tetragonal InPS4 [I-4], native S interstitial (S(i)); HSE06 hybrid DFT (remark: further charges may be stable); (2+/0) CTL above the VBM: 0.72 eV; (2+/0) CTL below the CBM: 2.77 eV; (0/2-) CTL above the VBM: 2.97 eV; (0/2-) CTL below the CBM: 0.53 eV
tetragonal RbKMg2As2 [P4mm]; r2SCAN+rVV10; distance between the nearest magnesium and arsenic atoms: 2.71 angstrom; distance between the nearest potassium and arsenic atoms: 3.48 angstrom; distance between the nearest rubidium and arsenic atoms: 3.52 angstrom
tetragonal MnCu5As [P4/mmm], at 10 GPa; DFT (PBEsol); volume per atom: 12.4 Å3/atom
tetragonal IrRhNi4Al6 [I4mm]; PET-OMat-S (machine-learned potential); bulk modulus B0: 172 GPa
orthorhombic Mg14CoMnO16 [Pmmm]; r2SCAN+U; Mn quadrupolar coupling constant CQ (absolute value): 14.6 MHz; highest Mn NQR frequency: 4.36 MHz
hexagonal Co7Ag [P-6m2], -1.2% uniaxial strain along [11-20]; EAM (force field); ΔE vs. the undeformed cell: 0.749 meV per atom; uniaxial normal stress (compression negative): -1.731 GPa
tetragonal InB2AlN4 [I-4]; DFT (PBEsol); calculated lowest direct band-gap energy E_dir: 3.114 eV
monoclinic Y6P5Se [C2/m]; r2SCAN meta-GGA; calculated energy band gap: 0.00 eV
tetragonal W3Fe5 [P4/mmm], at 1.5 GPa; MACE-MPA-0 (machine-learned potential); lowest optical-branch frequency at the BZ center (negative for an imaginary mode): 66.09 cm⁻¹
rhombohedral Mn3RuS6 [R-3]; r2SCAN meta-GGA; ΔEf: -0.77 eV/atom
monoclinic LaFe3O6 [C2]; r2SCAN meta-GGA; net magnetization μ₀M with unconstrained spin directions: 0.00 T; stabilisation of the most favourable collinear or non-collinear magnetic structure with respect to FM: 274 meV per magnetic atom
La2Fe2P2N [C2/m]; r2SCAN meta-GGA; density ρ: 6.31 g/cm^3; E_compound − E_competing phases: 67 meV per atom; cohesive energy of the solid: 5.22 eV/atom; electronic density of states at the Fermi level N(EF): 0.46 per eV per atom